Mn3Ge (I4/mmm), +0.5% biaxial strain in the (100) plane
functional: LDA
remark: not the ground state
average DOS within approximately ±0.2 eV of the Fermi level: 1.105 states/eV per atom
Fermi velocity averaged over the Fermi surface: 2.133 10⁵ m/s
spin polarization near the Fermi level: 9.00 %
highest spin moment of any atom: 1.479 μ_B
expt.: unstrained Mn3Ge (D0_22, I4/mmm): ordered moment 3.3 μB (for Mn, 298 K, composition Mn3.4Ge, site I, alternative solution)

Mo2Ru (P-3m1)
functional: r2SCAN-L
average DOS within approximately ±0.2 eV of the Fermi level: 1.286 states/eV per atom

BaAgBr6 (R-3m)
functional: r²SCAN
average DOS within approximately ±0.2 eV of the Fermi level: 0.347 states/eV per atom
Voigt–Reuss–Hill shear modulus: 5.87 GPa
polycrystalline Young's modulus (Hill): 16.13 GPa
C11: 25.41 GPa
C12: 12.70 GPa
C13: 20.98 GPa

CaZnGe (P63/mmc)
functional: optB86b-vdW
average DOS within approximately ±0.2 eV of the Fermi level: 0.164 states/eV per atom

TaNbMoSi6 (P2)
functional: GGA-PBEsol
average DOS within approximately ±0.2 eV of the Fermi level: 0.326 states/eV per atom
Voigt–Reuss–Hill shear modulus: 153.1 GPa
polycrystalline Young's modulus (Hill): 366.1 GPa
Poisson's ratio (Voigt–Reuss–Hill average): 0.195
polycrystalline P-wave velocity: 7.543 km/s
shear sound speed (polycrystalline): 4.641 km/s

Ti2Ge (P4/nmm)
functional: WC
average DOS within approximately ±0.2 eV of the Fermi level: 0.910 states/eV per atom

RuPt (P4/nmm)
functional: HSE
average DOS within approximately ±0.2 eV of the Fermi level: 0.571 states/eV per atom
Fermi velocity averaged over the Fermi surface: 7.665 10⁵ m/s

Ta3Ni (Pm-3n), on the lattice of Ta3Pd
functional: MS-B86bl
average DOS within approximately ±0.2 eV of the Fermi level: 1.001 states/eV per atom
highest spin moment of any atom: 0.000 μ_B